Calculated properties

MS2 predicts that rutile ZnF2 in P42/mnm has a unit cell volume (Z = 2) of 68.94 Å³.
r2SCAN+rVV10 gives CoTiF$_{6}$ in Fm-3m (remark: not the ground state) a unit cell volume (Z = 4) of 458.7 Å³ and a volume per atom of 14.33 Å³.
r2SCAN+D3(BJ) predicts that cubic dicalcium stannide in Fm-3m has a conventional cell volume of 422.1 Å³ and a number of formula units Z of 4.
DFT-r2SCAN predicts that RbInH$_{2}$ in Cmcm has a conventional cell volume of 380.8 Å³ and a number of atoms in the cell of 16.